Crystal & Symmetry & Case & Theory & Longitudinal modulus M passed to AMSET [GPa] \\
\hline
LaP & P63/mmc & - & strained cells' stresses (r²SCAN) & 134 \\
magnesium cyanamide (MgCN$_2$) & #166 & - & strained cells' stresses (r²SCAN) & 147 \\
indium monoselenide (InSe) & #186 & temperature: 600, bands: hse06, carriers: electrons, doping: 19 & strained cells' stresses (r²SCAN+rVV10) & 48 \\
Li$_2$SnS$_3$ & #9 & - & strained cells' stresses (r²SCAN) & 54 \\